First-principles data

crystal & space group & theory & remark & result \\
\hline
ZrTiV₃Ir & R3m & vdW-DF-C09 & doubtful: it includes the strain energy of another functional's geometry & ΔHf -0.41 eV atom⁻¹ \\
BaSm2Te4 & Pnma & r2SCAN+rVV10 & 4f levels left out & E_above_hull 0.0 meV atom⁻¹; ρ 6.16 g/cm3; ΔEf with SOC -1.836 eV atom⁻¹ \\